Computed values

SevenNet-l3i5 (machine-learned potential) predicts that La2TiZnTa2O2 (space group P-4m2) has a volume of 22.5 Å³ per atom.
r2SCAN+rVV10 gives Ba3PBr2 (space group Fddd) a volume of 35.8 Å³ per atom.
DFT-r2SCAN gives SnCuTi2 (space group #40) a volume of 17.0 Å³ per atom.
r2SCAN+U+rVV10 predicts that Mn3NaBr8 (space group #12) has a volume of 27.0 Å³ per atom.